First-principles data

Within r2SCAN, tetragonal La2Rh4PtGe3 (P-4m2) is found to have a Bader volume averaged over La sites of 20.5 Å³, a Bader volume averaged over Rh sites of 19.3 Å³, a Bader volume averaged over Pt sites of 20.7 Å³ and a Bader volume averaged over Ge sites of 16.1 Å³.
Within r2SCAN, hexagonal Mg2RhGa3 (P63/mmc) is found to have a Bader volume averaged over Mg sites of 6.4 Å³, a Bader volume averaged over Rh sites of 26.0 Å³ and a Bader volume averaged over Ga sites of 19.8 Å³.
Within r²SCAN+rVV10, C8H10KNO6S (P-1) is found to have a Bader volume averaged over K sites of 19.3 Å³, a Bader volume averaged over C sites of 9.6 Å³, a Bader volume averaged over O sites of 16.8 Å³, a Bader volume averaged over N sites of 14.5 Å³, a Bader volume averaged over H sites of 5.1 Å³ and a Bader volume averaged over S sites of 3.9 Å³.
rhombohedral Ca2Au12Zn5 (R-3m) was studied in r2SCAN, where its Bader volume averaged over Ca sites equals 14.5 Å³, its Bader volume averaged over Au sites equals 21.5 Å³ and its Bader volume averaged over Zn sites equals 12.7 Å³.
orthorhombic BaNiZr2N4 (Cmcm) was studied in r2SCAN, where its Bader volume averaged over Ba sites equals 21.4 Å³, its Bader volume averaged over Ni sites equals 9.5 Å³, its Bader volume averaged over Zr sites equals 11.3 Å³ and its Bader volume averaged over N sites equals 13.9 Å³.
monoclinic Ac6AsP5 (C2/m) was studied in r²SCAN+rVV10, where its Bader volume averaged over Ac sites equals 26.4 Å³, its Bader volume averaged over As sites equals 38.0 Å³ and its Bader volume averaged over P sites equals 36.2 Å³.
Y5In3S (P63/mcm) was studied in r2SCAN, where its Bader volume averaged over Y sites equals 18.2 Å³, its Bader volume averaged over In sites equals 41.6 Å³ and its Bader volume averaged over S sites equals 25.4 Å³.